First-principles data

crystal; symmetry; method; result
HfPd2Ag; P4/mmm; r2SCAN+D3(BJ)-ATM+SOC; "volume of the unit cell 66.29 Å³; number of formula units Z 1; volume per atom 16.57 Å³"
rhombohedral Cd2Mg5Se7; No. 160; PBEsol; "volume of the conventional unit cell (hexagonal axes, Z = 3) 1122 Å³; volume per atom 26.72 Å³"
monoclinic Cr2F5; No. 15; PBE; "unit cell volume 375.8 Å³; number of atoms in the cell 28"
monoclinic Ba2RhIr2B2; No. 12; r2SCAN; "conventional cell volume 252.3 Å³; number of atoms in the cell 14"
tetragonal Zr3Pt; No. 121; r2SCAN; "cell volume V (Z = 8) 673.0 Å³; volume per atom 21.03 Å³"
CdZnSeTe; Pmm2; PBE; "volume of the conventional unit cell (4 atoms) 118.4 Å³; volume per atom 29.59 Å³"
rhombohedral Sn2STe; No. 166; PET-OMAD-S (machine-learned potential); "unit cell volume (hexagonal axes) 325.7 Å³; number of formula units Z 3"
monoclinic TiW2NiGe8; No. 6; PBEsol; unit-cell volume (12 atoms) 189.0 Å³
trigonal Cs2PbCl6; No. 164; optB86b-vdW; "unit-cell volume 277.9 Å³; number of atoms in the cell 9"
YTe; P-6m2; PBE; "volume of the unit cell 59.18 Å³; number of atoms in the cell 2"
ZrTc2; P63/mmc; r2SCAN; "cell volume V 204.0 Å³; number of formula units Z 4"
fcc Sr; -; r2SCAN+rVV10; unit cell volume (4 atoms) 224.7 Å³